First-principles data

Calculations on FeRh2Cu2 (space group R-3m) with DFT (r2SCAN) yield a μ<sub>0M</sub> of 0.90 T and a P(E<sub>F</sub>) of -40 %.
Calculations on monoclinic Zr<sub>2</sub>CoGe<sub>2</sub> (space group No. 12) with DFT (r2SCAN) yield a computed band gap of 0.00 eV.